First-principles data

Ta2NbN3 in No. 164; PBEsol; unit cell volume: 127.2 Å³; number of atoms in the cell: 12
PbZnBiH in No. 156; PBEsol; unit cell volume: 83.83 Å³; number of formula units Z: 1
Au2In5Sn3 in P1; HISS; unit-cell volume (Z = 1): 246.0 Å³
RbKSnS2 in No. 62; r2SCAN+rVV10; unit cell volume: 635.8 Å³; number of formula units Z: 4
GaAl2P2As in No. 119; PBEsol; conventional cell volume (Z = 2): 253.3 Å³
Zr2V2S7Se in No. 8; PBEsol; volume of the conventional unit cell: 474.2 Å³; number of formula units Z: 2
RuSi in No. 62; PET-OMat-S (machine-learned potential); volume of the unit cell: 108.9 Å³; number of formula units Z: 4
NaCaAlF6 in No. 150; PBE0; unit-cell volume: 354.0 Å³; number of formula units Z: 3
Sc3Al2N5 in C2/m; r²SCAN; cell volume V: 204.8 Å³; number of formula units Z: 2
Sc3HfCu2 in No. 99; r²SCAN; conventional cell volume: 115.9 Å³; number of atoms in the cell: 6; volume per atom: 19.31 Å³
BeSc2SiO6 in No. 14; r²SCAN; unit-cell volume (Z = 2): 171.4 Å³; volume per atom: 8.570 Å³
Pt2Au2Cd in R-3m; r²SCAN; conventional cell volume (hexagonal axes, 15 atoms): 252.1 Å³